{"compound": "Ba2Nb5O9", "space_group": "No. 123", "method": "r2SCAN meta-GGA", "phonon contribution to the Helmholtz free energy (T = 50 K) [meV/atom]": 58, "phonon contribution to the Helmholtz free energy (T = 100 K) [meV/atom]": 57, "phonon contribution to the Helmholtz free energy (T = 200 K) [meV/atom]": 47, "phonon contribution to the Helmholtz free energy (T = 298 K) [meV/atom]": 29, "phonon contribution to the Helmholtz free energy (T = 600 K) [meV/atom]": -63, "phonon contribution to the Helmholtz free energy (T = 1000 K) [meV/atom]": -243}
{"compound": "CaAs2O6", "space_group": "No. 193", "method": "r2SCAN meta-GGA", "phonon contribution to the Helmholtz free energy (T = 50 K) [meV/atom]": 81, "phonon contribution to the Helmholtz free energy (T = 100 K) [meV/atom]": 80, "phonon contribution to the Helmholtz free energy (T = 200 K) [meV/atom]": 74, "phonon contribution to the Helmholtz free energy (T = 298 K) [meV/atom]": 62, "phonon contribution to the Helmholtz free energy (T = 600 K) [meV/atom]": -8, "phonon contribution to the Helmholtz free energy (T = 1000 K) [meV/atom]": -155}
{"compound": "Dy2O2(SO4)", "space_group": "No. 15", "method": "r2SCAN meta-GGA", "phonon contribution to the Helmholtz free energy (T = 50 K) [meV/atom]": 81, "phonon contribution to the Helmholtz free energy (T = 100 K) [meV/atom]": 80, "phonon contribution to the Helmholtz free energy (T = 200 K) [meV/atom]": 70, "phonon contribution to the Helmholtz free energy (T = 298 K) [meV/atom]": 54, "phonon contribution to the Helmholtz free energy (T = 600 K) [meV/atom]": -29, "phonon contribution to the Helmholtz free energy (T = 1000 K) [meV/atom]": -191}
{"compound": "Ca2MgS3", "space_group": "No. 164", "method": "r2SCAN meta-GGA", "phonon contribution to the Helmholtz free energy (T = 50 K) [meV/atom]": 39, "phonon contribution to the Helmholtz free energy (T = 100 K) [meV/atom]": 37, "phonon contribution to the Helmholtz free energy (T = 200 K) [meV/atom]": 23, "phonon contribution to the Helmholtz free energy (T = 298 K) [meV/atom]": 0.0, "phonon contribution to the Helmholtz free energy (T = 600 K) [meV/atom]": -114, "phonon contribution to the Helmholtz free energy (T = 1000 K) [meV/atom]": -324}
{"compound": "Hg3(BO3)2", "space_group": "R-3c", "method": "r2SCAN+rVV10", "phonon contribution to the Helmholtz free energy (T = 50 K) [meV/atom]": 84, "phonon contribution to the Helmholtz free energy (T = 100 K) [meV/atom]": 81, "phonon contribution to the Helmholtz free energy (T = 200 K) [meV/atom]": 67, "phonon contribution to the Helmholtz free energy (T = 298 K) [meV/atom]": 46, "phonon contribution to the Helmholtz free energy (T = 600 K) [meV/atom]": -51, "phonon contribution to the Helmholtz free energy (T = 1000 K) [meV/atom]": -230}
{"compound": "CoAuS2", "space_group": "R-3m", "method": "r2SCAN meta-GGA", "phonon contribution to the Helmholtz free energy (T = 50 K) [meV/atom]": 47, "phonon contribution to the Helmholtz free energy (T = 100 K) [meV/atom]": 43, "phonon contribution to the Helmholtz free energy (T = 200 K) [meV/atom]": 28, "phonon contribution to the Helmholtz free energy (T = 298 K) [meV/atom]": 4, "phonon contribution to the Helmholtz free energy (T = 600 K) [meV/atom]": -110, "phonon contribution to the Helmholtz free energy (T = 1000 K) [meV/atom]": -318}
{"compound": "CaTi2SnO6", "space_group": "No. 38", "method": "r2SCAN meta-GGA", "phonon contribution to the Helmholtz free energy (T = 50 K) [meV/atom]": 64, "phonon contribution to the Helmholtz free energy (T = 100 K) [meV/atom]": 63, "phonon contribution to the Helmholtz free energy (T = 200 K) [meV/atom]": 54, "phonon contribution to the Helmholtz free energy (T = 298 K) [meV/atom]": 37, "phonon contribution to the Helmholtz free energy (T = 600 K) [meV/atom]": -51, "phonon contribution to the Helmholtz free energy (T = 1000 K) [meV/atom]": -224}
{"compound": "L12 PdCu3", "space_group": "No. 221", "method": "r2SCAN meta-GGA", "phonon contribution to the Helmholtz free energy (T = 50 K) [meV/atom]": 30, "phonon contribution to the Helmholtz free energy (T = 100 K) [meV/atom]": 26, "phonon contribution to the Helmholtz free energy (T = 200 K) [meV/atom]": 8, "phonon contribution to the Helmholtz free energy (T = 298 K) [meV/atom]": -22, "phonon contribution to the Helmholtz free energy (T = 600 K) [meV/atom]": -155, "phonon contribution to the Helmholtz free energy (T = 1000 K) [meV/atom]": -392}
{"compound": "Fe3ZnC", "space_group": "R-3m", "method": "r2SCAN meta-GGA", "phonon contribution to the Helmholtz free energy (T = 50 K) [meV/atom]": 54, "phonon contribution to the Helmholtz free energy (T = 100 K) [meV/atom]": 52, "phonon contribution to the Helmholtz free energy (T = 200 K) [meV/atom]": 40, "phonon contribution to the Helmholtz free energy (T = 298 K) [meV/atom]": 18, "phonon contribution to the Helmholtz free energy (T = 600 K) [meV/atom]": -85, "phonon contribution to the Helmholtz free energy (T = 1000 K) [meV/atom]": -279}
{"compound": "Ba2LaCu5S6", "space_group": "C2/m", "method": "r2SCAN meta-GGA", "phonon contribution to the Helmholtz free energy (T = 50 K) [meV/atom]": 29, "phonon contribution to the Helmholtz free energy (T = 100 K) [meV/atom]": 24, "phonon contribution to the Helmholtz free energy (T = 200 K) [meV/atom]": 2, "phonon contribution to the Helmholtz free energy (T = 298 K) [meV/atom]": -30, "phonon contribution to the Helmholtz free energy (T = 600 K) [meV/atom]": -172, "phonon contribution to the Helmholtz free energy (T = 1000 K) [meV/atom]": -421}
{"compound": "Ta4Co2N", "space_group": "No. 227", "method": "r2SCAN meta-GGA", "phonon contribution to the Helmholtz free energy (T = 50 K) [meV/atom]": 40, "phonon contribution to the Helmholtz free energy (T = 100 K) [meV/atom]": 37, "phonon contribution to the Helmholtz free energy (T = 200 K) [meV/atom]": 21, "phonon contribution to the Helmholtz free energy (T = 298 K) [meV/atom]": -5, "phonon contribution to the Helmholtz free energy (T = 600 K) [meV/atom]": -126, "phonon contribution to the Helmholtz free energy (T = 1000 K) [meV/atom]": -345}
{"compound": "ZnSe", "space_group": "No. 160", "method": "r2SCAN meta-GGA", "phonon contribution to the Helmholtz free energy (T = 50 K) [meV/atom]": 28, "phonon contribution to the Helmholtz free energy (T = 100 K) [meV/atom]": 23, "phonon contribution to the Helmholtz free energy (T = 200 K) [meV/atom]": 2, "phonon contribution to the Helmholtz free energy (T = 298 K) [meV/atom]": -31, "phonon contribution to the Helmholtz free energy (T = 600 K) [meV/atom]": -174, "phonon contribution to the Helmholtz free energy (T = 1000 K) [meV/atom]": -423}
{"compound": "SrWF5", "space_group": "No. 15", "method": "r2SCAN+U", "phonon contribution to the Helmholtz free energy (T = 50 K) [meV/atom]": 43, "phonon contribution to the Helmholtz free energy (T = 100 K) [meV/atom]": 39, "phonon contribution to the Helmholtz free energy (T = 200 K) [meV/atom]": 22, "phonon contribution to the Helmholtz free energy (T = 298 K) [meV/atom]": -5, "phonon contribution to the Helmholtz free energy (T = 600 K) [meV/atom]": -128, "phonon contribution to the Helmholtz free energy (T = 1000 K) [meV/atom]": -348}
{"compound": "La3TaO7", "space_group": "No. 2", "method": "r2SCAN meta-GGA", "phonon contribution to the Helmholtz free energy (T = 50 K) [meV/atom]": 55, "phonon contribution to the Helmholtz free energy (T = 100 K) [meV/atom]": 53, "phonon contribution to the Helmholtz free energy (T = 200 K) [meV/atom]": 41, "phonon contribution to the Helmholtz free energy (T = 298 K) [meV/atom]": 21, "phonon contribution to the Helmholtz free energy (T = 600 K) [meV/atom]": -79, "phonon contribution to the Helmholtz free energy (T = 1000 K) [meV/atom]": -269}
{"compound": "Nd2TiO5", "space_group": "No. 62", "method": "r2SCAN meta-GGA", "phonon contribution to the Helmholtz free energy (T = 50 K) [meV/atom]": 62, "phonon contribution to the Helmholtz free energy (T = 100 K) [meV/atom]": 61, "phonon contribution to the Helmholtz free energy (T = 200 K) [meV/atom]": 51, "phonon contribution to the Helmholtz free energy (T = 298 K) [meV/atom]": 33, "phonon contribution to the Helmholtz free energy (T = 600 K) [meV/atom]": -57, "phonon contribution to the Helmholtz free energy (T = 1000 K) [meV/atom]": -233}
{"compound": "BaMn2V2O8", "space_group": "No. 142", "method": "r2SCAN+U", "phonon contribution to the Helmholtz free energy (T = 50 K) [meV/atom]": 66, "phonon contribution to the Helmholtz free energy (T = 100 K) [meV/atom]": 64, "phonon contribution to the Helmholtz free energy (T = 200 K) [meV/atom]": 54, "phonon contribution to the Helmholtz free energy (T = 298 K) [meV/atom]": 35, "phonon contribution to the Helmholtz free energy (T = 600 K) [meV/atom]": -57, "phonon contribution to the Helmholtz free energy (T = 1000 K) [meV/atom]": -234}
{"compound": "wurtzite BP", "method": "r2SCAN meta-GGA", "phonon contribution to the Helmholtz free energy (T = 50 K) [meV/atom]": 102, "phonon contribution to the Helmholtz free energy (T = 100 K) [meV/atom]": 102, "phonon contribution to the Helmholtz free energy (T = 200 K) [meV/atom]": 99, "phonon contribution to the Helmholtz free energy (T = 298 K) [meV/atom]": 92, "phonon contribution to the Helmholtz free energy (T = 600 K) [meV/atom]": 41, "phonon contribution to the Helmholtz free energy (T = 1000 K) [meV/atom]": -78}
{"compound": "Na2GdCl5", "space_group": "No. 62", "method": "r2SCAN meta-GGA", "phonon contribution to the Helmholtz free energy (T = 50 K) [meV/atom]": 24, "phonon contribution to the Helmholtz free energy (T = 100 K) [meV/atom]": 19, "phonon contribution to the Helmholtz free energy (T = 200 K) [meV/atom]": -5, "phonon contribution to the Helmholtz free energy (T = 298 K) [meV/atom]": -41, "phonon contribution to the Helmholtz free energy (T = 600 K) [meV/atom]": -193, "phonon contribution to the Helmholtz free energy (T = 1000 K) [meV/atom]": -455}
{"compound": "double perovskite Ba2TmRuO6", "method": "r2SCAN meta-GGA", "phonon contribution to the Helmholtz free energy (T = 50 K) [meV/atom]": 54, "phonon contribution to the Helmholtz free energy (T = 100 K) [meV/atom]": 52, "phonon contribution to the Helmholtz free energy (T = 200 K) [meV/atom]": 39, "phonon contribution to the Helmholtz free energy (T = 298 K) [meV/atom]": 18, "phonon contribution to the Helmholtz free energy (T = 600 K) [meV/atom]": -85, "phonon contribution to the Helmholtz free energy (T = 1000 K) [meV/atom]": -279}
{"compound": "BaCo2Sn2O7", "space_group": "No. 12", "method": "r2SCAN+U", "phonon contribution to the Helmholtz free energy (T = 50 K) [meV/atom]": 58, "phonon contribution to the Helmholtz free energy (T = 100 K) [meV/atom]": 56, "phonon contribution to the Helmholtz free energy (T = 200 K) [meV/atom]": 45, "phonon contribution to the Helmholtz free energy (T = 298 K) [meV/atom]": 27, "phonon contribution to the Helmholtz free energy (T = 600 K) [meV/atom]": -69, "phonon contribution to the Helmholtz free energy (T = 1000 K) [meV/atom]": -252}
{"compound": "B6C", "space_group": "R-3m", "method": "r2SCAN meta-GGA", "phonon contribution to the Helmholtz free energy (T = 50 K) [meV/atom]": 135, "phonon contribution to the Helmholtz free energy (T = 100 K) [meV/atom]": 135, "phonon contribution to the Helmholtz free energy (T = 200 K) [meV/atom]": 133, "phonon contribution to the Helmholtz free energy (T = 298 K) [meV/atom]": 129, "phonon contribution to the Helmholtz free energy (T = 600 K) [meV/atom]": 95, "phonon contribution to the Helmholtz free energy (T = 1000 K) [meV/atom]": 4}
{"compound": "GaGeAsSe", "space_group": "No. 156", "method": "r2SCAN+rVV10", "phonon contribution to the Helmholtz free energy (T = 50 K) [meV/atom]": 31, "phonon contribution to the Helmholtz free energy (T = 100 K) [meV/atom]": 26, "phonon contribution to the Helmholtz free energy (T = 298 K) [meV/atom]": -25, "phonon contribution to the Helmholtz free energy (T = 600 K) [meV/atom]": -163, "phonon contribution to the Helmholtz free energy (T = 1000 K) [meV/atom]": -406}
{"compound": "K4U3MoO12", "space_group": "No. 139", "method": "r2SCAN+U", "phonon contribution to the Helmholtz free energy (T = 50 K) [meV/atom]": 48, "phonon contribution to the Helmholtz free energy (T = 100 K) [meV/atom]": 46, "phonon contribution to the Helmholtz free energy (T = 200 K) [meV/atom]": 32, "phonon contribution to the Helmholtz free energy (T = 298 K) [meV/atom]": 9, "phonon contribution to the Helmholtz free energy (T = 600 K) [meV/atom]": -101, "phonon contribution to the Helmholtz free energy (T = 1000 K) [meV/atom]": -303}
{"compound": "GaCrSbO6", "space_group": "No. 102", "method": "r2SCAN+U", "phonon contribution to the Helmholtz free energy (T = 50 K) [meV/atom]": 76, "phonon contribution to the Helmholtz free energy (T = 100 K) [meV/atom]": 75, "phonon contribution to the Helmholtz free energy (T = 200 K) [meV/atom]": 69, "phonon contribution to the Helmholtz free energy (T = 298 K) [meV/atom]": 56, "phonon contribution to the Helmholtz free energy (T = 600 K) [meV/atom]": -17, "phonon contribution to the Helmholtz free energy (T = 1000 K) [meV/atom]": -168}
{"compound": "Y2AlVO6", "space_group": "P21/c", "method": "r2SCAN+U", "phonon contribution to the Helmholtz free energy (T = 50 K) [meV/atom]": 70, "phonon contribution to the Helmholtz free energy (T = 100 K) [meV/atom]": 69, "phonon contribution to the Helmholtz free energy (T = 200 K) [meV/atom]": 62, "phonon contribution to the Helmholtz free energy (T = 298 K) [meV/atom]": 49, "phonon contribution to the Helmholtz free energy (T = 600 K) [meV/atom]": -29, "phonon contribution to the Helmholtz free energy (T = 1000 K) [meV/atom]": -186}
{"compound": "PbBi4Te7", "space_group": "No. 164", "method": "r2SCAN+rVV10", "phonon contribution to the Helmholtz free energy (T = 50 K) [meV/atom]": 13, "phonon contribution to the Helmholtz free energy (T = 100 K) [meV/atom]": 3, "phonon contribution to the Helmholtz free energy (T = 200 K) [meV/atom]": -32, "phonon contribution to the Helmholtz free energy (T = 298 K) [meV/atom]": -79, "phonon contribution to the Helmholtz free energy (T = 600 K) [meV/atom]": -268, "phonon contribution to the Helmholtz free energy (T = 1000 K) [meV/atom]": -579}
{"compound": "LiPN2", "space_group": "I-42d", "method": "r2SCAN meta-GGA", "phonon contribution to the Helmholtz free energy (T = 50 K) [meV/atom]": 107, "phonon contribution to the Helmholtz free energy (T = 100 K) [meV/atom]": 107, "phonon contribution to the Helmholtz free energy (T = 200 K) [meV/atom]": 104, "phonon contribution to the Helmholtz free energy (T = 298 K) [meV/atom]": 96, "phonon contribution to the Helmholtz free energy (T = 600 K) [meV/atom]": 45, "phonon contribution to the Helmholtz free energy (T = 1000 K) [meV/atom]": -72}
{"compound": "CoPdP", "space_group": "No. 129", "method": "r2SCAN meta-GGA", "phonon contribution to the Helmholtz free energy (T = 50 K) [meV/atom]": 43, "phonon contribution to the Helmholtz free energy (T = 100 K) [meV/atom]": 40, "phonon contribution to the Helmholtz free energy (T = 200 K) [meV/atom]": 25, "phonon contribution to the Helmholtz free energy (T = 298 K) [meV/atom]": 1, "phonon contribution to the Helmholtz free energy (T = 600 K) [meV/atom]": -113, "phonon contribution to the Helmholtz free energy (T = 1000 K) [meV/atom]": -324}
{"compound": "LaGe", "space_group": "No. 63", "method": "r2SCAN meta-GGA", "phonon contribution to the Helmholtz free energy (T = 50 K) [meV/atom]": 21, "phonon contribution to the Helmholtz free energy (T = 100 K) [meV/atom]": 15, "phonon contribution to the Helmholtz free energy (T = 200 K) [meV/atom]": -11, "phonon contribution to the Helmholtz free energy (T = 298 K) [meV/atom]": -48, "phonon contribution to the Helmholtz free energy (T = 600 K) [meV/atom]": -207, "phonon contribution to the Helmholtz free energy (T = 1000 K) [meV/atom]": -477}
{"compound": "Rb2SnAs2", "space_group": "No. 72", "method": "r2SCAN+rVV10", "phonon contribution to the Helmholtz free energy (T = 50 K) [meV/atom]": 17, "phonon contribution to the Helmholtz free energy (T = 100 K) [meV/atom]": 9, "phonon contribution to the Helmholtz free energy (T = 200 K) [meV/atom]": -23, "phonon contribution to the Helmholtz free energy (T = 298 K) [meV/atom]": -66, "phonon contribution to the Helmholtz free energy (T = 600 K) [meV/atom]": -243, "phonon contribution to the Helmholtz free energy (T = 1000 K) [meV/atom]": -538}
{"compound": "Cu2GeTe3", "space_group": "No. 44", "method": "r2SCAN+rVV10", "phonon contribution to the Helmholtz free energy (T = 50 K) [meV/atom]": 23, "phonon contribution to the Helmholtz free energy (T = 100 K) [meV/atom]": 17, "phonon contribution to the Helmholtz free energy (T = 200 K) [meV/atom]": -8, "phonon contribution to the Helmholtz free energy (T = 298 K) [meV/atom]": -45, "phonon contribution to the Helmholtz free energy (T = 600 K) [meV/atom]": -201, "phonon contribution to the Helmholtz free energy (T = 1000 K) [meV/atom]": -468}
{"compound": "Sr2(CN2)Cl2", "space_group": "No. 12", "method": "r2SCAN meta-GGA", "phonon contribution to the Helmholtz free energy (T = 50 K) [meV/atom]": 67, "phonon contribution to the Helmholtz free energy (T = 100 K) [meV/atom]": 63, "phonon contribution to the Helmholtz free energy (T = 200 K) [meV/atom]": 48, "phonon contribution to the Helmholtz free energy (T = 298 K) [meV/atom]": 24, "phonon contribution to the Helmholtz free energy (T = 600 K) [meV/atom]": -89, "phonon contribution to the Helmholtz free energy (T = 1000 K) [meV/atom]": -292}